crystal & space group & method & result \\
\hline
TiCoAl & Cmcm & DFT-PBEsol & volume of the conventional unit cell 159.7 Å³; number of formula units Z 4 \\
NaNbS2 & P-6m2 & MACE-MPA-0+D3(BJ) (machine-learned potential) & volume of the conventional unit cell (Z = 1) 70.61 Å³ \\
2H-WSSe & P63mc & PET-OMAD-S+D3(BJ) (machine-learned potential) & volume of the conventional unit cell (Z = 2) 105.7 Å³ \\
CsErS2 & R-3m & DFT-HSE06 & volume of the conventional unit cell (hexagonal axes) 344.6 Å³; number of formula units Z 3 \\
HfZrTi2S4Se4 & C2/m & HSE06+D3(BJ) & volume of the conventional unit cell 499.2 Å³; number of formula units Z 2; volume per atom 20.80 Å³ \\
BaY2PdO5 & P4/mbm & r2SCAN+rVV10 & volume of the conventional unit cell (Z = 2) 247.0 Å³ \\
NbPd2Al3 & P4/mmm & DFT-r2SCAN & volume of the conventional unit cell (6 atoms) 90.07 Å³ \\
CaCdZnS3 & P3m1 & DFT-PBE & volume of the conventional unit cell 154.0 Å³; number of formula units Z 1; volume per atom 25.66 Å³ \\